Simulation summary

Compound	Symmetry	Theory	Remark	Net magnetic moment [μB per formula unit]
LaPtP	P6$_{3}$/mmc, No. 194	r2SCAN	-	0.00
PbTe$_{3}$	P2$_{1}$/m, No. 11	r²SCAN+rVV10	-	0.00
BeBrF	Pnma, No. 62	r²SCAN+rVV10	-	0.00
LiCrGe$_{2}$O$_{6}$	C2/c, No. 15	r²SCAN+U	the magnetic order is undecided	3.0